Calculated properties

* monoclinic BaBe3Se4 (C2/m, monoclinic): r2SCAN+rVV10 total magnetic moment 0.00 μB per formula unit